DFT results

When BiZnF₆ in P4/m, no. 83 is calculated with r²SCAN+rVV10, the minimum plasma frequency over polarization directions is 1.32 eV, the solar absorptance of a flat surface is 72 %, the plasmonic FOM (−Re ε/Im ε) at 633 nm is 0.00 and the reflectance (633 nm) is 15 %.